First-principles data

[HSE06 hybrid DFT] BiZnCsF6 in P312: min. optical phonon freq. at Γ (imag. as negative) = -38.24 cm^-1
[r2SCAN meta-GGA] Zn2Ni3W in P4/mmm: modulus of elasticity in shear = 92.5 GPa, Young's modulus of elasticity = 240 GPa, Poisson's ratio σ = 0.30, density = 11.3 g/cm³, bulk modulus (K) = 198 GPa, universal anisotropy factor AU = 0.99
[r2SCAN+rVV10] Ta3RuNi4Te4 in P2/m: modulus of elasticity in shear = 30 GPa, Young's modulus of elasticity = 77 GPa
[r2SCAN meta-GGA] Mg5Se4S in Immm: electronic part of the relative permittivity (εel) = 5.58, ionic dielectric constant = 11.8, refractive index = 2.36, linear birefringence = 0.004, reflectivity below the band gap = 0.164, high-frequency polarizability α∞ = 28.7 Å³ per formula unit
[r2SCAN meta-GGA] RbB2AsO6 (010) in Pna2_1: VBM depth below vacuum = 6.64 eV
[r2SCAN meta-GGA] MgZnGa2 in Pnma: ρλ along the worst axis = 26.6 ×10⁻¹⁶ Ω m²
[r2SCAN meta-GGA] clinoenstatite (MgSiO3), V(Mg)⁰, Wyckoff position 4e at (0.24, 0.01, 0.46), Mg-rich limit: unrelaxed defect formation energy = 10.52 eV, net moment change = 2 μB
[r2SCAN meta-GGA] Pd4EuNa in F-43m: mean Bader effective charge QB of Na = 0.80 e, mean Bader effective charge QB of Eu = 1.38 e, mean Bader effective charge QB of Pd = -0.55 e
[r2SCAN meta-GGA] AlPb2TlF8 in P-1: NN Al–F separation = 1.80 Å, NN Pb–F separation = 2.30 Å, NN Tl–F separation = 2.65 Å
[r2SCAN+U] SnSc2FeO6 in P1: Fe 3d electron count per atom (filled states) = 6.2, occupied Fe 3d band center relative to the valence band maximum = -3.39 eV, Sc 3d electron count per atom (filled states) = 1.2, occupied Sc 3d band center relative to the valence band maximum = -4.29 eV, Sn 5s electron count per atom (filled states) = 0.6, occupied Sn 5s band center relative to the valence band maximum = -7.95 eV
[r2SCAN+rVV10] Li2PtO6H6 in P-3: valence-band hole effective mass within the ab plane = 4.8 m₀, c-axis hole mass mh,c = 2.2 m₀
[r2SCAN meta-GGA] MoAl2O5 in P-1: magnetic moment = 0.00 μ_B/atom